V2Ni3B2 (No. 65) was studied in r2SCAN, where its mean Bader charge on vanadium atoms equals 1.26 e, its mean Bader charge on nickel atoms equals -0.26 e and its mean Bader charge on boron atoms equals -0.87 e. ordered Mg0.5Cd0.5S (No. 123) was studied in r2SCAN, where its mean Bader charge on magnesium atoms equals 1.71 e, its mean Bader charge on cadmium atoms equals 1.02 e and its mean Bader charge on sulfur atoms equals -1.37 e. Within r2SCAN, Zr3SnN2 (No. 194) is found to have a mean Bader charge on zirconium atoms of 1.62 e, a mean Bader charge on tin atoms of -0.96 e and a mean Bader charge on nitrogen atoms of -1.94 e. Ba2Pd3Ga2 (No. 12) was studied in r2SCAN, where its mean Bader charge on barium atoms equals 1.17 e, its mean Bader charge on palladium atoms equals -0.79 e and its mean Bader charge on gallium atoms equals 0.03 e. Within r2SCAN+U, Cu2OF2 (Fddd) is found to have a mean Bader charge on copper atoms of 1.30 e, a mean Bader charge on oxygen atoms of -1.15 e and a mean Bader charge on fluorine atoms of -0.72 e. Ag2SnSe3 (Cmc21) was studied in r2SCAN+rVV10, where its mean Bader charge on silver atoms equals 0.33 e, its mean Bader charge on tin atoms equals 1.25 e and its mean Bader charge on selenium atoms equals -0.64 e. Hf2AuZn2 (No. 127) was studied in r2SCAN, where its mean Bader charge on hafnium atoms equals 1.50 e, its mean Bader charge on gold atoms equals -1.47 e and its mean Bader charge on zinc atoms equals -0.76 e. YHf2In4 (I4/mmm) was studied in r2SCAN, where its mean Bader charge on yttrium atoms equals 1.57 e, its mean Bader charge on hafnium atoms equals 0.91 e and its mean Bader charge on indium atoms equals -0.85 e. Within r2SCAN, Mg3Ag2Al (No. 123) is found to have a mean Bader charge on magnesium atoms of 1.55 e, a mean Bader charge on silver atoms of -1.62 e and a mean Bader charge on aluminum atoms of -1.40 e. C4H6ClLiO6 (No. 2) was studied in r2SCAN+rVV10, where its mean Bader charge on lithium atoms equals 0.91 e, its mean Bader charge on hydrogen atoms equals 0.08 e, its mean Bader charge on carbon atoms equals 0.50 e, its mean Bader charge on oxygen atoms equals -1.12 e and its mean Bader charge on chlorine atoms equals 3.35 e. Ti10CuSb5 (No. 97) was studied in r2SCAN, where its mean Bader charge on titanium atoms equals 0.97 e, its mean Bader charge on copper atoms equals -1.30 e and its mean Bader charge on antimony atoms equals -1.68 e. Within r2SCAN, Ti3ZnC (Pm-3m) is found to have a mean Bader charge on titanium atoms of 1.32 e, a mean Bader charge on zinc atoms of -1.56 e and a mean Bader charge on carbon atoms of -2.40 e. Within r2SCAN, HfMnAl5 (No. 123) is found to have a mean Bader charge on hafnium atoms of 0.98 e, a mean Bader charge on manganese atoms of -2.63 e and a mean Bader charge on aluminum atoms of 0.33 e. Fe7RhN2 (No. 225) was studied in r2SCAN, where its mean Bader charge on iron atoms equals 0.55 e, its mean Bader charge on rhodium atoms equals -0.80 e and its mean Bader charge on nitrogen atoms equals -1.54 e. ScZrB4 (No. 71) was studied in r2SCAN, where its mean Bader charge on scandium atoms equals 1.58 e, its mean Bader charge on zirconium atoms equals 1.67 e and its mean Bader charge on boron atoms equals -0.81 e. In15Bi4Sb (P4/mmm) was studied in r2SCAN+rVV10, where its mean Bader charge on indium atoms equals 0.11 e, its mean Bader charge on bismuth atoms equals -0.29 e and its mean Bader charge on antimony atoms equals -0.52 e. Within r2SCAN+U, CaV2O4 (No. 1) is found to have a mean Bader charge on calcium atoms of 1.56 e, a mean Bader charge on vanadium atoms of 1.92 e and a mean Bader charge on oxygen atoms of -1.35 e. ScPt6Al (No. 123) was studied in r2SCAN, where its mean Bader charge on scandium atoms equals 1.71 e, its mean Bader charge on platinum atoms equals -0.64 e and its mean Bader charge on aluminum atoms equals 2.14 e. Sc3NiPt2 (No. 164) was studied in r2SCAN, where its mean Bader charge on scandium atoms equals 1.63 e, its mean Bader charge on nickel atoms equals -1.02 e and its mean Bader charge on platinum atoms equals -1.93 e. HfZrRh (No. 129) was studied in r2SCAN, where its mean Bader charge on rhodium atoms equals -1.64 e. HfTi2Ga (No. 63) was studied in r2SCAN, where its mean Bader charge on hafnium atoms equals 1.25 e, its mean Bader charge on titanium atoms equals 0.35 e and its mean Bader charge on gallium atoms equals -1.96 e. Within r2SCAN, CaZnGa (No. 194) is found to have a mean Bader charge on calcium atoms of 1.36 e, a mean Bader charge on zinc atoms of -0.51 e and a mean Bader charge on gallium atoms of -0.85 e. Nb3O7Cl (Pnma) was studied in r2SCAN, where its mean Bader charge on niobium atoms equals 2.87 e, its mean Bader charge on oxygen atoms equals -1.14 e and its mean Bader charge on chlorine atoms equals -0.67 e. Within r2SCAN, Ca4PdIn3 (No. 123) is found to have a mean Bader charge on calcium atoms of 1.31 e, a mean Bader charge on palladium atoms of -1.52 e and a mean Bader charge on indium atoms of -1.24 e. BaNiS2 (No. 63) was studied in r2SCAN, where its mean Bader charge on barium atoms equals 1.50 e, its mean Bader charge on nickel atoms equals 0.51 e and its mean Bader charge on sulfur atoms equals -1.00 e. Tl2HfI2Br4 (C2/m) was studied in r2SCAN+rVV10, where its mean Bader charge on thallium atoms equals 0.71 e, its mean Bader charge on hafnium atoms equals 2.24 e, its mean Bader charge on iodine atoms equals -0.56 e and its mean Bader charge on bromine atoms equals -0.64 e. RaYbF5 (No. 15) was studied in r2SCAN, where its mean Bader charge on radium atoms equals 1.78 e, its mean Bader charge on ytterbium atoms equals 2.35 e and its mean Bader charge on fluorine atoms equals -0.83 e. Fr4KCl5 (No. 71) was studied in r2SCAN+rVV10, where its mean Bader charge on francium atoms equals 0.86 e, its mean Bader charge on potassium atoms equals 0.87 e and its mean Bader charge on chlorine atoms equals -0.86 e. V2CrIr2CuAl2 (P-4m2) was studied in r2SCAN, where its mean Bader charge on vanadium atoms equals 1.10 e, its mean Bader charge on chromium atoms equals 0.19 e, its mean Bader charge on iridium atoms equals -2.92 e, its mean Bader charge on copper atoms equals -0.48 e and its mean Bader charge on aluminum atoms equals 1.97 e. WMn2Pt9 (No. 123) was studied in r2SCAN, where its mean Bader charge on tungsten atoms equals 1.45 e, its mean Bader charge on manganese atoms equals 1.11 e and its mean Bader charge on platinum atoms equals -0.41 e. Nb3TeI7 (No. 186) was studied in r2SCAN+rVV10, where its mean Bader charge on niobium atoms equals 1.24 e, its mean Bader charge on tellurium atoms equals -0.51 e and its mean Bader charge on iodine atoms equals -0.46 e. Within r2SCAN, Ni4IrCu (No. 12) is found to have a mean Bader charge on nickel atoms of 0.11 e, a mean Bader charge on iridium atoms of -0.57 e and a mean Bader charge on copper atoms of 0.13 e.